Simulation summary

r2SCAN run on Sr₃CaGa₂ (P4/mmm) finished: unit cell volume = 213.1 Å³, number of formula units Z = 1
PBE run on Ag₂TaNbO₆ (P4/m) finished: unit cell volume = 124.7 Å³, number of atoms in the cell = 10
r2SCAN run on TiMo (R-3m) finished: unit cell volume (hexagonal axes) = 96.85 Å³, number of atoms in the cell = 6
r2SCAN run on GeOsS (P2/m) finished: unit cell volume (6 atoms) = 101.1 Å³
r2SCAN+rVV10 run on Cs₂ScInF₆ (Fm3̄m) finished: unit cell volume (Z = 4) = 790.0 Å³
LDA run on Na₂SnGeCl₆ (R3) finished: unit cell volume (hexagonal axes) = 755.2 Å³, number of atoms in the cell = 30, volume per atom = 25.18 Å³
HSE06 run on Cu2HgSnTe4 (Aem2) finished: unit cell volume (32 atoms) = 970.9 Å³
MACE-MPA-0 (machine-learned potential) run on LaCoZnGa₂ (I4̄m2) finished: unit cell volume = 187.6 Å³, number of atoms in the cell = 10
MACE-MPA-0 (machine-learned potential) run on Ti2Ru2C3 (C2/m) finished: unit cell volume (14 atoms) = 151.6 Å³
LDA run on Hf₃Mn₂In (Cmmm) finished: unit cell volume = 199.1 Å³, number of atoms in the cell = 12, volume per atom = 16.59 Å³
PBE+D3(BJ) run on CdZnCl₄ (C2/m) finished: unit cell volume = 277.2 Å³, number of atoms in the cell = 12
r2SCAN run on Ti₃W (P2₁/m) finished: unit cell volume (Z = 2) = 134.5 Å³
rigid-ion Morse (force field) run on TiGeSi2O8 (Immm) finished: unit cell volume (24 atoms) = 218.8 Å³, volume per atom = 9.116 Å³
r2SCAN run on YNiSn₃ (I4/mmm) finished: unit cell volume = 462.0 Å³, number of formula units Z = 4
PBEsol run on HfSi₃O₈ (P3m1) finished: unit cell volume (12 atoms) = 237.6 Å³
PET-OMAD-S (machine-learned potential) run on B2 PdMg finished: unit cell volume = 31.07 Å³, number of atoms in the cell = 2, volume per atom = 15.54 Å³
PBEsol run on rock-salt tin(II) telluride (Fm3̄m) finished: unit cell volume (8 atoms) = 248.8 Å³
r2SCAN+rVV10 run on Zn₃MoO₆ (P4̄2₁m) finished: unit cell volume = 231.4 Å³, number of formula units Z = 2
PBEsol run on MgZnHfO₄ (Imma) finished: unit cell volume = 324.3 Å³, number of formula units Z = 4
PBE+D3 run on antifluorite sodium telluride finished: unit cell volume (Z = 4) = 369.1 Å³
PBEsol run on KLaO₂ (R3̄m) finished: unit cell volume (hexagonal axes, 12 atoms) = 218.5 Å³, volume per atom = 18.21 Å³
HSE06 run on Mg₂Ag₃PdZn₂ (Fmmm) finished: unit cell volume = 529.0 Å³, number of atoms in the cell = 32
PET-OMat-S (machine-learned potential) run on Sn5Se2Te3 (R-3m) finished: unit cell volume (hexagonal axes) = 921.4 Å³, number of formula units Z = 3, volume per atom = 30.71 Å³
vdW-DF2 run on Ti6AlSiC4 (P-6m2) finished: unit cell volume (Z = 1) = 156.2 Å³
r2SCAN+D4 run on Rb2TeO2F4 (I4/m) finished: unit cell volume (Z = 2) = 335.4 Å³
r2SCAN run on RbInH₂ (Pmma) finished: unit cell volume (Z = 2) = 182.7 Å³
WC run on CaB₆ (calcium hexaboride) (Pm3̄m) finished: unit cell volume (Z = 1) = 70.61 Å³, volume per atom = 10.09 Å³
r2SCAN run on CoSnCl5F (P1) finished: unit cell volume (8 atoms) = 171.9 Å³
r2SCAN run on Hg₃Zn₄S₃Te₄ (R3m) finished: unit cell volume (hexagonal axes) = 1150 Å³, number of atoms in the cell = 42
r2SCAN+D3(BJ) run on ZrNiBi (Cmcm) finished: unit cell volume = 261.5 Å³, number of formula units Z = 4, volume per atom = 21.79 Å³
HSE06 run on Ca₂ZnCdSi₂ (C2/m) finished: unit cell volume = 542.0 Å³, number of atoms in the cell = 24, volume per atom = 22.59 Å³
r2SCAN+U run on CuMnGeO4 (Pnma) finished: unit cell volume = 325.1 Å³, number of formula units Z = 4